Calculated properties

Task: estimate the HSE06 result for AuCuO₄Rb₂ (Amm2).
Answer: energy of mixing from RbCuO2 and RbAuO2 in the Cmcm structure 11.36 meV/atom